Computed values

Task: estimate the GGA-PBEsol result for Ti2MnIr2PdGa2 (space group P-4m2).
Answer: unit cell volume (8 atoms) 109.9 Å³

Q: What does rev-vdW-DF2 give for B1 HRb?
A: The cell volume (8 atoms) is 213.4 Å³ and the volume per atom is 26.68 Å³.

Q: What does rMS-RPBEl give for Na2HgTe (space group Fm-3m)?
A: The unit cell volume (16 atoms) is 470.3 Å³.

Q: What does MACE-MPA-0 (machine-learned potential) give for InO<sub>3</sub>Sc (space group P3m1)?
A: The unit cell volume (Z = 1) is 61.02 Å³ and the volume per atom is 12.21 Å³.

Task: estimate the HSE result for Cd4SSeTe2 (space group Amm2).
Answer: unit cell volume 497.7 Å³ and number of formula units Z 2

Q: What does GGA-PBEsol give for CuCoSnSe4 (space group Imma)?
A: The cell volume V is 569.4 Å³, the number of atoms in the cell is 28 and the volume per atom is 20.34 Å³.

Q: What does HSE give for Ni3TeO6 (space group R3)?
A: The cell volume (hexagonal axes, Z = 3) is 311.4 Å³ and the volume per atom is 10.38 Å³.

Task: estimate the vdW-DF-cx result for Ga<sub>4</sub>N<sub>3</sub>Sb (space group P-43m).
Answer: volume of the unit cell (Z = 1) 124.3 Å³

Q: What does r2SCAN+rVV10 give for Cd<sub>5</sub>S<sub>4</sub>Te (space group I-4)?
A: The volume of the conventional unit cell is 533.6 Å³, the number of formula units Z is 2 and the volume per atom is 26.68 Å³.

Q: What does r²SCAN give for stillwellite-type BO<sub>5</sub>PPb?
A: The conventional cell volume is 285.4 Å³, the number of atoms in the cell is 24 and the volume per atom is 11.89 Å³.

Q: What does GGA-PBE give for TaNb2VC3 (space group R3m)?
A: The unit cell volume (hexagonal axes) is 249.9 Å³, the number of atoms in the cell is 21 and the volume per atom is 11.90 Å³.

Q: What does r2SCAN+rVV10 give for NaLaOTe (space group P4/nmm)?
A: The unit-cell volume (Z = 2) is 189.2 Å³ and the volume per atom is 23.65 Å³.

Q: What does PET-OMat-S (machine-learned potential) give for HgMg<sub>2</sub>N<sub>2</sub> (space group I4/mmm)?
A: The volume of the conventional unit cell (10 atoms) is 132.9 Å³.

Task: estimate the GGA-PBEsol result for InTl (space group R-3m).
Answer: cell volume (hexagonal axes, Z = 3) 159.8 Å³

Q: What does DFT-LDA give for alpha-BeO<sub>4</sub>S?
A: The volume of the unit cell is 134.8 Å³ and the number of atoms in the cell is 12.

Q: What does GGA-PBEsol give for L12 Ag<sub>3</sub>Mg?
A: The unit-cell volume (4 atoms) is 67.88 Å³.